Calculated properties

| compound | symmetry | theory | remark | result |
|---|---|---|---|---|
| BaN₃Zr₂ | P3̄m1 | DFT (r2SCAN) | - | cell volume per atom 14.6 A^3/atom |
| AlAu₇Ba₄F₃₂ | P1 | DFT (r2SCAN) | - | cell volume per atom 16.3 A^3/atom |
| amorphous silicon zirconium aluminum oxide (Zr/(Si+Zr+Al) = 0.09, Al/(Si+Zr+Al) = 0.08) | - | r2SCAN+rVV10 | a learned potential made the glass; the cells have voids | material density 2.38 g/cm3 |
| Mn₂S₄Ti | C2/m | DFT (r2SCAN) | - | Weiss temperature -417 K |